DFT results

At the DFT (r2SCAN) level, the dilute limit of N doping in vanadium aluminium carbide MAX phase shows an enthalpy of solution of N substituting for C of -2.82 eV, an enthalpy of solution of N substituting for C at the solubility limit of 0.02 eV and a volume change per N atom substituting for C of -1.6 Å^3.